DFT results

r²SCAN+rVV10 gives Cu2ScTe3 in C2/m an imaginary part of the interband dielectric function at 0.5 eV of 30, an imaginary part of the interband dielectric function at 0.75 eV of 16, an imaginary part of the interband dielectric function at 1 eV of 7.0, an imaginary part of the interband dielectric function at 1.25 eV of 3.4, an imaginary part of the interband dielectric function at 1.5 eV of 4.6 and an imaginary part of the interband dielectric function at 2 eV of 7.0. r²SCAN predicts that Nb4AuC3 in P63/mmc has an imaginary part of the interband dielectric function at 0.5 eV of 55, an imaginary part of the interband dielectric function at 0.75 eV of 42, an imaginary part of the interband dielectric function at 1 eV of 37, an imaginary part of the interband dielectric function at 1.25 eV of 45, an imaginary part of the interband dielectric function at 1.5 eV of 35 and an imaginary part of the interband dielectric function at 2 eV of 25. r²SCAN gives Nb2Fe3Ir in P63/mmc an imaginary part of the interband dielectric function at 3 eV of 21 and an imaginary part of the interband dielectric function at 5 eV of 10. r²SCAN predicts that Sr2Zn4In3Sn in P-4m2 has an imaginary part of the interband dielectric function at 3 eV of 17 and an imaginary part of the interband dielectric function at 5 eV of 4.4. r²SCAN predicts that PaRuPt2 in P4/mmm has an imaginary part of the interband dielectric function at 3 eV of 23 and an imaginary part of the interband dielectric function at 5 eV of 14. r²SCAN gives Y2Pd3AuGe4 in P-4m2 an imaginary part of the interband dielectric function at 0.5 eV of 45, an imaginary part of the interband dielectric function at 0.75 eV of 30, an imaginary part of the interband dielectric function at 1 eV of 24, an imaginary part of the interband dielectric function at 1.25 eV of 23, an imaginary part of the interband dielectric function at 1.5 eV of 20 and an imaginary part of the interband dielectric function at 2 eV of 12. r²SCAN gives Mg2Co3Sn in R-3m an imaginary part of the interband dielectric function at 0.5 eV of 38, an imaginary part of the interband dielectric function at 0.75 eV of 42, an imaginary part of the interband dielectric function at 1 eV of 41, an imaginary part of the interband dielectric function at 1.25 eV of 33, an imaginary part of the interband dielectric function at 1.5 eV of 25 and an imaginary part of the interband dielectric function at 2 eV of 19. r²SCAN predicts that VRhH in P4/mmm has an imaginary part of the interband dielectric function at 3 eV of 19 and an imaginary part of the interband dielectric function at 5 eV of 7.1.